Simulation summary

Crystal; Symmetry; Method; Density of electronic states at εF [per eV per atom]
Ta3AlC; Cmcm; DFT-r2SCAN; 0.34